First-principles data

| Crystal | Space group | System | Functional | Result |
|---|---|---|---|---|
| RuYCaSrO6 | No. 4 | face: (0 0 1) | r2SCAN | ΔG_O* − ΔG_OH* 1.22 eV; ΔG(*OH) 1.03 eV |
| lisiguangite (PtCuBiS3) | - | - | HSE06 | calculated minimum direct band gap 1.33 eV; calculated SOC-corrected band gap 0.97 eV; calculated minimum direct band gap with spin-orbit coupling 1.00 eV |
| Au6Ca5 | No. 71 | - | r2SCAN | hyperbolic window width 0.00 eV; mean interband ε″ (800–2500 nm) 18 |
| β-ZrNBr | - | O-for-Br substitution (O_{Br}), in the growth that favours it most | r2SCAN+rVV10 with HSE06 band edges | defect formation energy of the +1 charge state for E_F at the valence band edge 2.39 eV; defect formation energy of the 0 charge state for E_F at the valence band edge 2.44 eV; defect formation energy of the -1 charge state for E_F at the valence band edge 2.56 eV |